| crystal | symmetry | theory | result |
|---|---|---|---|
| Rh3SBr7 | No. 156 | r2SCAN+rVV10 | avg. Bader vol. (Rh) 14.6 Å³; avg. Bader vol. (S) 22.1 Å³; avg. Bader vol. (Br) 28.4 Å³ |
| Ca7Sn3O2 | No. 65 | r2SCAN | avg. Bader vol. (Ca) 14.6 Å³; avg. Bader vol. (Sn) 49.2 Å³; avg. Bader vol. (O) 16.1 Å³ |
| Ba2Pd3AuGe4 | No. 115 | r2SCAN | avg. Bader vol. (Ba) 24.5 Å³; avg. Bader vol. (Pd) 21.6 Å³; avg. Bader vol. (Au) 23.7 Å³; avg. Bader vol. (Ge) 19.3 Å³ |
| BaIr2B2 | No. 70 | r2SCAN | avg. Bader vol. (Ba) 22.1 Å³; avg. Bader vol. (Ir) 20.1 Å³; avg. Bader vol. (B) 9.1 Å³ |
| CeNF | P4/nmm | r2SCAN | avg. Bader vol. (Ce) 16.4 Å³; avg. Bader vol. (N) 13.9 Å³; avg. Bader vol. (F) 13.6 Å³ |
| TbPS4 | I41/acd | r2SCAN | avg. Bader vol. (Tb) 16.5 Å³; avg. Bader vol. (P) 9.9 Å³; avg. Bader vol. (S) 27.9 Å³ |
| Rb2LaF6 | No. 189 | r2SCAN | avg. Bader vol. (Rb) 24.5 Å³; avg. Bader vol. (La) 17.2 Å³; avg. Bader vol. (F) 15.8 Å³ |
| La6BiSb5 | No. 12 | r2SCAN+rVV10 | avg. Bader vol. (La) 24.6 Å³; avg. Bader vol. (Bi) 46.5 Å³; avg. Bader vol. (Sb) 45.4 Å³ |
| MgPd2Au | No. 225 | r2SCAN | avg. Bader vol. (Mg) 5.6 Å³; avg. Bader vol. (Pd) 19.3 Å³; avg. Bader vol. (Au) 19.7 Å³ |
| K4La3PuO8 | R-3m | r2SCAN+U | avg. Bader vol. (K) 19.9 Å³; avg. Bader vol. (La) 19.3 Å³; avg. Bader vol. (Pu) 19.3 Å³; avg. Bader vol. (O) 17.0 Å³ |
| La5NiAu2 | No. 55 | r2SCAN | avg. Bader vol. (La) 27.2 Å³; avg. Bader vol. (Ni) 26.1 Å³; avg. Bader vol. (Au) 36.5 Å³ |
| C32H20N4 | P-1 | r2SCAN+rVV10 | avg. Bader vol. (C) 10.6 Å³; avg. Bader vol. (H) 6.4 Å³; avg. Bader vol. (N) 16.8 Å³ |
| LaCeN2I | No. 11 | r2SCAN+rVV10 | avg. Bader vol. (La) 22.0 Å³; avg. Bader vol. (Ce) 19.8 Å³; avg. Bader vol. (N) 16.1 Å³; avg. Bader vol. (I) 48.5 Å³ |
| Y4CuS3 | No. 65 | r2SCAN | avg. Bader vol. (Y) 15.7 Å³; avg. Bader vol. (Cu) 28.8 Å³; avg. Bader vol. (S) 27.3 Å³ |
| LaYCu2O2Se2 | No. 99 | r2SCAN | avg. Bader vol. (La) 18.9 Å³; avg. Bader vol. (Y) 13.9 Å³; avg. Bader vol. (Cu) 13.5 Å³; avg. Bader vol. (O) 12.9 Å³; avg. Bader vol. (Se) 26.2 Å³ |
| Na5SiP3 | No. 14 | r2SCAN | avg. Bader vol. (Na) 10.2 Å³; avg. Bader vol. (Si) 10.2 Å³; avg. Bader vol. (P) 42.1 Å³ |
| C10H12O14Y2 | No. 2 | r2SCAN+rVV10 | avg. Bader vol. (Y) 12.1 Å³; avg. Bader vol. (H) 4.4 Å³; avg. Bader vol. (C) 6.4 Å³; avg. Bader vol. (O) 15.5 Å³ |
| CuAuSn | No. 139 | r2SCAN | avg. Bader vol. (Cu) 12.3 Å³; avg. Bader vol. (Au) 22.1 Å³; avg. Bader vol. (Sn) 19.7 Å³ |
| K2CuF8 | No. 12 | r2SCAN | avg. Bader vol. (K) 20.3 Å³; avg. Bader vol. (Cu) 6.4 Å³; avg. Bader vol. (F) 14.9 Å³ |
| Na2BeSe2 | No. 72 | r2SCAN | avg. Bader vol. (Na) 9.8 Å³; avg. Bader vol. (Be) 2.4 Å³; avg. Bader vol. (Se) 41.7 Å³ |
| Fe2Rh4ZnAl | No. 123 | r2SCAN | avg. Bader vol. (Fe) 10.1 Å³; avg. Bader vol. (Rh) 17.5 Å³; avg. Bader vol. (Zn) 10.5 Å³; avg. Bader vol. (Al) 5.3 Å³ |
| V8Al4C3N | No. 164 | r2SCAN | avg. Bader vol. (V) 10.3 Å³; avg. Bader vol. (Al) 16.4 Å³; avg. Bader vol. (C) 10.3 Å³; avg. Bader vol. (N) 9.5 Å³ |
| K3CeSc3Se8 | No. 166 | r2SCAN+rVV10 | avg. Bader vol. (K) 21.5 Å³; avg. Bader vol. (Ce) 19.1 Å³; avg. Bader vol. (Sc) 10.9 Å³; avg. Bader vol. (Se) 37.2 Å³ |
| Sr2ZnGeSi2 | No. 194 | r2SCAN | avg. Bader vol. (Sr) 19.7 Å³; avg. Bader vol. (Zn) 19.6 Å³; avg. Bader vol. (Ge) 30.0 Å³; avg. Bader vol. (Si) 26.8 Å³ |
| Tl10Hg3Cl16 | No. 87 | r2SCAN+rVV10 | avg. Bader vol. (Tl) 28.8 Å³; avg. Bader vol. (Hg) 22.1 Å³; avg. Bader vol. (Cl) 28.9 Å³ |
| Ni5Al | No. 189 | r2SCAN | avg. Bader vol. (Ni) 12.0 Å³; avg. Bader vol. (Al) 5.0 Å³ |
| YGe3 | Cmcm | r2SCAN | avg. Bader vol. (Y) 15.5 Å³; avg. Bader vol. (Ge) 22.4 Å³ |
| wolframite-type ScNbO4 | P2/c | r2SCAN | avg. Bader vol. (Sc) 8.5 Å³; avg. Bader vol. (Nb) 9.1 Å³; avg. Bader vol. (O) 13.1 Å³ |
| VCr2C2 | No. 63 | r2SCAN | avg. Bader vol. (V) 8.2 Å³; avg. Bader vol. (Cr) 9.3 Å³; avg. Bader vol. (C) 10.6 Å³ |
| TiRuSb | No. 62 | r2SCAN | avg. Bader vol. (Ti) 11.3 Å³; avg. Bader vol. (Ru) 18.9 Å³; avg. Bader vol. (Sb) 23.0 Å³ |
| BaAuGa | No. 194 | r2SCAN | avg. Bader vol. (Ba) 28.4 Å³; avg. Bader vol. (Au) 32.7 Å³; avg. Bader vol. (Ga) 24.6 Å³ |
| Sr2LaZn2 | No. 127 | r2SCAN | avg. Bader vol. (Sr) 24.0 Å³; avg. Bader vol. (La) 41.3 Å³; avg. Bader vol. (Zn) 36.7 Å³ |